When orthorhombic Ge$_3$O$_4$ (Pbam, no. 55) is calculated with r2SCAN, the heat capacity at constant volume (50 K) is 21.0 J/(mol K), the heat capacity at constant volume (100 K) is 55.3 J/(mol K), the heat capacity at constant volume (200 K) is 107.8 J/(mol K), the heat capacity at constant volume (298 K) is 135.8 J/(mol K), the heat capacity at constant volume (600 K) is 163.1 J/(mol K) and the heat capacity at constant volume (1000 K) is 170.1 J/(mol K).
When monoclinic Na$_2$Ba$_2$B$_{10}$O$_{17}$(OH)$_2$ (C2, no. 5) is calculated with r2SCAN, the heat capacity at constant volume (50 K) is 74 J/(mol K), the heat capacity at constant volume (100 K) is 178 J/(mol K), the heat capacity at constant volume (200 K) is 340 J/(mol K), the heat capacity at constant volume (298 K) is 469 J/(mol K), the heat capacity at constant volume (600 K) is 690 J/(mol K) and the heat capacity at constant volume (1000 K) is 788 J/(mol K).